compound	space group	system	theory	result
Ca2ZrSi4O12	P21/m	at 300 K	DFT (r2SCAN)	cubic anharmonic force as a percentage of the harmonic force at classical thermal displacements 13; Γ_4ph as a percentage of Γ_total for heat-carrying phonons 16; percentage contribution of tunneling to thermal conductivity 38
KGdS2	R-3m	calculated at 300 K	r2SCAN+rVV10	cubic anharmonic force as a percentage of the harmonic force at classical thermal displacements 19; Γ_4ph as a percentage of Γ_total for heat-carrying phonons 7; percentage contribution of tunneling to thermal conductivity 1
pyrochlore europium stannate	-	calculated at 600 K	DFT (r2SCAN)	cubic anharmonic force as a percentage of the harmonic force at classical thermal displacements 21; Γ_4ph as a percentage of Γ_total for heat-carrying phonons 8; percentage contribution of tunneling to thermal conductivity 14
double perovskite Ca2GaNbO6	-	calculated at 300 K	DFT (r2SCAN)	cubic anharmonic force as a percentage of the harmonic force at classical thermal displacements 14; Γ_4ph as a percentage of Γ_total for heat-carrying phonons 7; percentage contribution of tunneling to thermal conductivity 12
NiCr3S6	R-3	calculated at 300 K	DFT (r2SCAN)	cubic anharmonic force as a percentage of the harmonic force at classical thermal displacements 17; Γ_4ph as a percentage of Γ_total for heat-carrying phonons 7; percentage contribution of tunneling to thermal conductivity 4
KYBeF6	P21/m	calculated at 300 K	DFT (r2SCAN)	cubic anharmonic force as a percentage of the harmonic force at classical thermal displacements 18
HfS2	P21/m	at 600 K	DFT (r2SCAN)	cubic anharmonic force as a percentage of the harmonic force at classical thermal displacements 22; Γ_4ph as a percentage of Γ_total for heat-carrying phonons 10; percentage contribution of tunneling to thermal conductivity 4
InSiSe3	P-31m	at 600 K	r2SCAN+rVV10	cubic anharmonic force as a percentage of the harmonic force at classical thermal displacements 23; Γ_4ph as a percentage of Γ_total for heat-carrying phonons 11; percentage contribution of tunneling to thermal conductivity 10
Y2Pt2O7	Fd-3m	at 300 K	DFT (r2SCAN)	cubic anharmonic force as a percentage of the harmonic force at classical thermal displacements 12; Γ_4ph as a percentage of Γ_total for heat-carrying phonons 3; percentage contribution of tunneling to thermal conductivity 2
magnesium tantalate	P321	calculated at 600 K	DFT (r2SCAN)	cubic anharmonic force as a percentage of the harmonic force at classical thermal displacements 20; Γ_4ph as a percentage of Γ_total for heat-carrying phonons 8; percentage contribution of tunneling to thermal conductivity 24
SrCr2SnO6	R3	calculated at 600 K	r2SCAN+U	cubic anharmonic force as a percentage of the harmonic force at classical thermal displacements 20; Γ_4ph as a percentage of Γ_total for heat-carrying phonons 8; percentage contribution of tunneling to thermal conductivity 8
ruarsite (RuAsS)	-	calculated at 300 K	DFT (r2SCAN)	cubic anharmonic force as a percentage of the harmonic force at classical thermal displacements 11; Γ_4ph as a percentage of Γ_total for heat-carrying phonons 2; percentage contribution of tunneling to thermal conductivity 0.00
Zr3O3N2	Cmc21	calculated at 600 K	DFT (r2SCAN)	cubic anharmonic force as a percentage of the harmonic force at classical thermal displacements 18; Γ_4ph as a percentage of Γ_total for heat-carrying phonons 14; percentage contribution of tunneling to thermal conductivity 14
norbergite (Mg3SiO4F2)	-	calculated at 300 K	DFT (r2SCAN)	cubic anharmonic force as a percentage of the harmonic force at classical thermal displacements 14; Γ_4ph as a percentage of Γ_total for heat-carrying phonons 4; percentage contribution of tunneling to thermal conductivity 7
AgCu2NbSe4	P-42m	at 300 K	r2SCAN+rVV10	cubic anharmonic force as a percentage of the harmonic force at classical thermal displacements 20; Γ_4ph as a percentage of Γ_total for heat-carrying phonons 17; percentage contribution of tunneling to thermal conductivity 1
chromium(II,III) fluoride	C2/c	calculated at 300 K	r2SCAN+U	cubic anharmonic force as a percentage of the harmonic force at classical thermal displacements 19; Γ_4ph as a percentage of Γ_total for heat-carrying phonons 19; percentage contribution of tunneling to thermal conductivity 15